Y3Rh4Zn in R-3m | r2SCAN meta-GGA | G-modulus: 39.1 GPa | elastic modulus (E): 106 GPa | Poisson's coefficient ν: 0.36 | density: 8.49 g cm⁻³ | bulk modulus under hydrostatic loading: 125 GPa | universal anisotropy index A^U: 0.08
hexagonal intermetallic CaLa$_2$Mg$_6$ in P6/mmm | r2SCAN meta-GGA | G-modulus: 20.7 GPa | elastic modulus (E): 51.1 GPa | Poisson's coefficient ν: 0.23 | density: 2.98 g cm⁻³ | bulk modulus under hydrostatic loading: 30.9 GPa | universal anisotropy index A^U: 0.68
monoclinic intermetallic Sr$_2$Ag$_3$Sn$_2$ in C2/m | r2SCAN meta-GGA | G-modulus: 24.7 GPa | elastic modulus (E): 62.2 GPa | Poisson's coefficient ν: 0.26 | density: 6.66 g cm⁻³ | bulk modulus under hydrostatic loading: 43.0 GPa | universal anisotropy index A^U: 0.19
orthorhombic intermetallic Y$_2$In$_3$Al$_3$ in Pmmm | r2SCAN meta-GGA | G-modulus: 44.4 GPa | elastic modulus (E): 110 GPa | Poisson's coefficient ν: 0.23 | density: 5.75 g cm⁻³ | bulk modulus under hydrostatic loading: 68.2 GPa | universal anisotropy index A^U: 0.01
tetragonal Ag$_2$MgGeTe$_4$ in I$\bar{4}$2m | r2SCAN+rVV10 | G-modulus: 13 GPa | elastic modulus (E): 36 GPa
tetragonal intermetallic Ti$_7$AgAl$_{24}$ in P4/mmm | r2SCAN meta-GGA | G-modulus: 86 GPa | elastic modulus (E): 205 GPa
triclinic CaCrP$_2$O$_7$ in P$\bar{1}$ | r2SCAN+U | G-modulus: 36.6 GPa | elastic modulus (E): 92.8 GPa | Poisson's coefficient ν: 0.27 | density: 3.37 g cm⁻³ | bulk modulus under hydrostatic loading: 59.5 GPa | universal anisotropy index A^U: 2.5
Sr2CuZn in R3m | r2SCAN+rVV10 | G-modulus: 9.7 GPa | elastic modulus (E): 25.5 GPa | Poisson's coefficient ν: 0.31 | density: 3.93 g cm⁻³ | bulk modulus under hydrostatic loading: 21.3 GPa | universal anisotropy index A^U: 1.4
rhombohedral Mg$_2$Fe$_2$ZrTi(PO$_4$)$_6$ in R3 | r2SCAN+U | G-modulus: 60 GPa | elastic modulus (E): 155 GPa
tetragonal intermetallic Hf$_3$Pd$_4$In in P4/mmm | r2SCAN meta-GGA | G-modulus: 30.4 GPa | elastic modulus (E): 85.4 GPa | Poisson's coefficient ν: 0.40 | density: 12.4 g cm⁻³ | bulk modulus under hydrostatic loading: 149 GPa | universal anisotropy index A^U: 2.0
trigonal barium yttrium platinum phosphide (BaYPt$_2$P$_2$) in P$\bar{3}$m1 | r2SCAN meta-GGA | G-modulus: 45.3 GPa | elastic modulus (E): 119 GPa | Poisson's coefficient ν: 0.31 | density: 8.72 g cm⁻³ | bulk modulus under hydrostatic loading: 103 GPa | universal anisotropy index A^U: 0.35
AgBS2O8 in P4/ncc | r2SCAN meta-GGA | G-modulus: 13.3 GPa | elastic modulus (E): 35.8 GPa | Poisson's coefficient ν: 0.35 | density: 3.75 g cm⁻³ | bulk modulus under hydrostatic loading: 38.8 GPa | universal anisotropy index A^U: 3.6
orthorhombic intermetallic Hf$_2$Co$_2$Cu in Immm | r2SCAN meta-GGA | G-modulus: 51.5 GPa | elastic modulus (E): 140 GPa | Poisson's coefficient ν: 0.36 | density: 11.9 g cm⁻³ | bulk modulus under hydrostatic loading: 162 GPa | universal anisotropy index A^U: 0.36
rhombohedral PoS$_2$ in R$\bar{3}$m | r2SCAN+D4 | G-modulus: 16 GPa | elastic modulus (E): 41 GPa
laihunite (Fe$_3$Si$_2$O$_8$) | r2SCAN+U | G-modulus: 68 GPa | elastic modulus (E): 175 GPa
Ca5Y3S8 in R-3m | r2SCAN meta-GGA | G-modulus: 50 GPa | elastic modulus (E): 123 GPa
monoclinic potassium magnesium bismuth selenide (KMg$_2$BiSe) in P2$_1$/c | r2SCAN+rVV10 | G-modulus: 17 GPa | elastic modulus (E): 43 GPa
tetragonal intermetallic Hf$_2$RuIn in P4/mmm | r2SCAN meta-GGA | G-modulus: 42.2 GPa | elastic modulus (E): 114 GPa | Poisson's coefficient ν: 0.35 | density: 12.2 g cm⁻³ | bulk modulus under hydrostatic loading: 127 GPa | universal anisotropy index A^U: 2.3
tetragonal intermetallic YSc$_3$Pt$_4$ in P4/mmm | r2SCAN meta-GGA | G-modulus: 37.5 GPa | elastic modulus (E): 103 GPa | Poisson's coefficient ν: 0.38 | density: 11.2 g cm⁻³ | bulk modulus under hydrostatic loading: 142 GPa | universal anisotropy index A^U: 0.06
monoclinic Ba$_4$Bi$_2$Cd$_2$O$_{10}$(O$_2$) in Cm | r2SCAN meta-GGA | G-modulus: 36 GPa | elastic modulus (E): 95 GPa
tetragonal titanium niobium phosphide (Ti$_2$NbP$_2$) in P4/mbm | r2SCAN meta-GGA | G-modulus: 93.5 GPa | elastic modulus (E): 236 GPa | Poisson's coefficient ν: 0.26 | density: 5.65 g cm⁻³ | bulk modulus under hydrostatic loading: 165 GPa | universal anisotropy index A^U: 0.14
cubic strontium oxide (Sr$_8$O) in Fm$\bar{3}$m | r2SCAN meta-GGA | G-modulus: 5 GPa | elastic modulus (E): 14 GPa
tetragonal calcium iron iridium silicide (Ca$_2$FeIr$_4$Si$_3$) in P$\bar{4}$m2 | r2SCAN meta-GGA | G-modulus: 69.3 GPa | elastic modulus (E): 182 GPa | Poisson's coefficient ν: 0.31 | density: 9.79 g cm⁻³ | bulk modulus under hydrostatic loading: 164 GPa | universal anisotropy index A^U: 0.11
orthorhombic K$_3$Y(BO$_3$)$_2$ in Pnnm | r2SCAN meta-GGA | G-modulus: 20.6 GPa | elastic modulus (E): 56.9 GPa | Poisson's coefficient ν: 0.38 | density: 3.05 g cm⁻³ | bulk modulus under hydrostatic loading: 67.3 GPa | universal anisotropy index A^U: 16